FeAu3 (No. 123) by DFT (r2SCAN) => average interband contribution to Im(ε) in the 800–2500 nm range 47
Zr3Pd2PtGa3 (No. 174) by DFT (r2SCAN) => average interband contribution to Im(ε) in the 800–2500 nm range 29